Simulation summary

crystal, symmetry, functional, remark, result
SbGaSeTe2, R3m, DFT (LDA), -, conventional cell volume (hexagonal axes) 401.4 Å³; number of atoms in the cell 15; volume per atom 26.76 Å³
double perovskite Sr2NiUO6, -, r²SCAN+U+rVV10, -, conventional cell volume 269.4 Å³; number of atoms in the cell 20; volume per atom 13.47 Å³
Mg2HfIn4, Cmmm, DFT-r2SCAN, -, conventional cell volume 336.0 Å³; number of formula units Z 2
SrCuO4, P-1, DFT-PBEsol, doubtful: it relaxed to a cell whose proportions differ from the given one's by over 8%, conventional cell volume 155.6 Å³; number of atoms in the cell 12
Cd5Se4Te, Immm, PET-OMat-S (machine-learned potential), -, conventional cell volume 495.4 Å³; number of formula units Z 2
Ba24AuIn16P31, P1, HSEsol, -, conventional cell volume 2112 Å³; number of atoms in the cell 72; volume per atom 29.33 Å³
CsNa(BH4)2, R-3m, DFT-r2SCAN, -, "conventional cell volume (hexagonal axes, 36 atoms) 434.9 Å³"
InTaWAsSe2, P3m1, r²SCAN+rVV10, -, conventional cell volume (Z = 1) 126.4 Å³
TaMo3Rh2Co2, Fmm2, DFT-PBEsol, -, conventional cell volume 438.6 Å³; number of atoms in the cell 32
ZrV2N4, Cmcm, DFT-HSE06, -, conventional cell volume 265.7 Å³; number of atoms in the cell 28
Ti4MoC4, I4/m, r²SCAN+SOC, -, conventional cell volume (Z = 2) 200.9 Å³; volume per atom 11.16 Å³
rutile titania, P4_2/mnm, MS1, -, conventional cell volume 63.53 Å³; number of atoms in the cell 6